DFT results

At the PBEsol level, W19MoSi4 (space group P4/mmm) shows a magnetic moment of 0.00 μB/formula unit.

According to r²SCAN, Sc5SiTe5 (space group C2/m) has a total spin moment of 0.00 μB/formula unit.

At the TM level, ZnPd2Mn (space group Fm-3m) (remark: another spin order may be lower) shows a magnetic moment of 4.40 μB/formula unit.

At the r²SCAN level, Pb2Hf5H4 (space group I4/mmm) shows a net magnetic moment per f.u. of 0.00 Bohr magnetons.

According to r²SCAN, Mo2Ti2C3 (space group R-3m) has a total spin moment of 0.00 μB/formula unit.

According to r²SCAN, YGeO (space group P21/m) has a magnetic moment of 0.00 μB per formula unit.

At the HSE06 level, Ir5Ag3S9 (space group R-3) shows a magnetic moment per formula unit of 0.00 μB.

At the r²SCAN level, Ru4Zr3Sc (space group Im-3m) shows a total spin moment of 0.00 μB/formula unit.

According to r²SCAN, CoSi3P3 (space group Cm) has a total magnetic moment per formula unit of 0.00 μB.

At the r²SCAN level, Al4CaNa (space group R-3m) shows a magnetic moment of 0.00 μB per formula unit.

At the r²SCAN level, InMoO4 (space group I4_1md) (remark: another spin order may be lower) shows a net magnetic moment of 1.00 μB/formula unit.

At the HSE06 level, Cu2AuAg7Mn (space group Cm) (remark: another spin order may be lower) shows a total spin moment of 4.52 μB/formula unit.

According to r2SCAN+rVV10, RbCuScCl6 (space group C2) has a net moment per formula unit of 1.00 μB.

According to r2SCAN+rVV10, NaRbSe (space group Pnma) has a net moment per formula unit of 0.00 μB.

According to r2SCAN+rVV10, Sn3InNaSe2S6 (space group P-3m1) has a total spin moment per formula unit of 0.00 μB.

According to r²SCAN, Be2Pt3La (space group Imm2) has a total spin moment of 0.00 μB per formula unit.